Calculated properties

compound & symmetry & theory & remark & result & expt. \\
\hline
Fr$_2$PdTe$_2$ & No. 71 & r2SCAN+rVV10 & - & energy above the ground-state hull 0.0 meV/atom; D$_{calc}$ 6.84 g cm⁻³; E$_{form}$ (SOC) -0.922 eV atom⁻¹ & - \\
tetragonal barium peroxide & - & r2SCAN & - & energy above the ground-state hull 0.0 meV/atom; E$_{coh}$ per atom 4.66 eV atom⁻¹; D$_{calc}$ 5.65 g cm⁻³ & density = 5.43 g/cm³ (tetragonal) \\
BaGa2Ge2O8 & C2/c & r2SCAN & - & energy above the ground-state hull 16 meV/atom; E$_{coh}$ per atom 5.14 eV atom⁻¹; D$_{calc}$ 4.44 g cm⁻³ & - \\
BaMgTe$_2$O$_7$ & No. 40 & r2SCAN & - & energy above the ground-state hull 0.0 meV/atom; E$_{coh}$ per atom 4.52 eV atom⁻¹; D$_{calc}$ 5.63 g cm⁻³; E$_{form}$ (SOC) -1.946 eV atom⁻¹ & - \\
CsKPaBr$_6$ & No. 163 & r2SCAN+rVV10 & - & energy above the ground-state hull 65 meV/atom; E$_{coh}$ per atom 3.79 eV atom⁻¹; D$_{calc}$ 3.76 g cm⁻³; E$_{form}$ (SOC) -1.849 eV atom⁻¹ & - \\
TlLa2IO8 & C2/m & r2SCAN & - & energy above the ground-state hull 69 meV/atom; E$_{coh}$ per atom 4.71 eV atom⁻¹; D$_{calc}$ 6.71 g cm⁻³; E$_{form}$ (SOC) -1.871 eV atom⁻¹ & - \\
Ba$_5$SrLa$_2$Fe$_4$O$_{15}$ & No. 9 & r2SCAN+U & - & energy above the ground-state hull 0.0 meV/atom; D$_{calc}$ 5.88 g cm⁻³ & - \\
LiGa2SnBr5 & Cmc21 & r2SCAN+rVV10 & - & energy above the ground-state hull 100 meV/atom; E$_{coh}$ per atom 2.92 eV atom⁻¹; D$_{calc}$ 4.32 g cm⁻³; E$_{form}$ (SOC) -0.856 eV atom⁻¹ & - \\
GeO2 & I-42d & r2SCAN & - & energy above the ground-state hull 73 meV/atom; E$_{coh}$ per atom 4.93 eV atom⁻¹; D$_{calc}$ 3.62 g cm⁻³ & GeO2 (amorphous): density = 3.65 g/cm³ (293 K); GeO2 (phase not stated): cohesive energy = 340.9 kcal/mol, or 4.928 eV per atom \\
BaAg$_4$Te$_3$ & No. 123 & r2SCAN+rVV10 & - & energy above the ground-state hull 47 meV/atom; E$_{coh}$ per atom 3.36 eV atom⁻¹; D$_{calc}$ 7.28 g cm⁻³; E$_{form}$ (SOC) -0.550 eV atom⁻¹ & - \\
CeFe(PO4)2 & P-3 & r2SCAN+U & - & energy above the ground-state hull 42 meV/atom; D$_{calc}$ 4.38 g cm⁻³ & - \\
Na$_5$Li$_3$Ti$_2$S$_8$ & No. 15 & r2SCAN & - & energy above the ground-state hull 0.0 meV/atom; E$_{coh}$ per atom 3.90 eV atom⁻¹; D$_{calc}$ 2.17 g cm⁻³ & - \\
As$_2$Se$_2$S & No. 12 & r2SCAN+rVV10 & - & energy above the ground-state hull 39 meV/atom; E$_{coh}$ per atom 3.03 eV atom⁻¹; D$_{calc}$ 4.75 g cm⁻³ & - \\
CmTaO4 & C2/c & r2SCAN & - & energy above the ground-state hull 0.0 meV/atom; E$_{coh}$ per atom 7.27 eV atom⁻¹; D$_{calc}$ 10.39 g cm⁻³; total magnetization 0.00 μB per formula unit; E$_{form}$ (SOC) -3.400 eV atom⁻¹ & - \\
KNaSmNbO$_5$ & No. 129 & r2SCAN & 4f levels left out & energy above the ground-state hull 0.0 meV/atom; D$_{calc}$ 4.81 g cm⁻³ & - \\
Cs$_2$AuF$_6$ & No. 12 & r2SCAN & - & energy above the ground-state hull 0.0 meV/atom; E$_{coh}$ per atom 3.20 eV atom⁻¹; D$_{calc}$ 5.55 g cm⁻³; E$_{form}$ (SOC) -2.104 eV atom⁻¹ & - \\
Li$_2$CaHfCl$_8$ & No. 2 & r2SCAN+rVV10 & - & energy above the ground-state hull 50 meV/atom; E$_{coh}$ per atom 4.17 eV atom⁻¹; D$_{calc}$ 2.88 g cm⁻³; E$_{form}$ (SOC) -2.286 eV atom⁻¹ & - \\
Bi$_3$O$_5$ & No. 2 & r2SCAN & - & energy above the ground-state hull 64 meV/atom; E$_{coh}$ per atom 3.79 eV atom⁻¹; D$_{calc}$ 8.77 g cm⁻³; E$_{form}$ (SOC) -0.985 eV atom⁻¹ & - \\
FeP$_2$TeO$_8$ & No. 2 & r2SCAN+U & - & energy above the ground-state hull 46 meV/atom; D$_{calc}$ 3.66 g cm⁻³; E$_{form}$ (SOC) -1.979 eV atom⁻¹ & - \\
KAuH$_2$ & No. 62 & r2SCAN & - & energy above the ground-state hull 22 meV/atom; E$_{coh}$ per atom 2.52 eV atom⁻¹; D$_{calc}$ 5.07 g cm⁻³; E$_{form}$ (SOC) -0.285 eV atom⁻¹ & - \\
Cs$_6$InP$_3$ & No. 11 & r2SCAN+rVV10 & - & energy above the ground-state hull 0.0 meV/atom; E$_{coh}$ per atom 2.31 eV atom⁻¹; D$_{calc}$ 4.52 g cm⁻³ & - \\
CaNi$_2$O$_4$ & No. 15 & r2SCAN+U & - & energy above the ground-state hull 83 meV/atom; D$_{calc}$ 4.74 g cm⁻³ & - \\
Fe7Sb10O18Cl8 & P-1 & r2SCAN+U+rVV10 & - & energy above the ground-state hull 0.0 meV/atom; D$_{calc}$ 4.77 g cm⁻³; E$_{form}$ (SOC) -1.442 eV atom⁻¹ & - \\
Rb$_2$CeW$_3$O$_{12}$ & No. 166 & r2SCAN & - & energy above the ground-state hull 64 meV/atom; E$_{coh}$ per atom 6.07 eV atom⁻¹; D$_{calc}$ 5.95 g cm⁻³; E$_{form}$ (SOC) -2.532 eV atom⁻¹ & - \\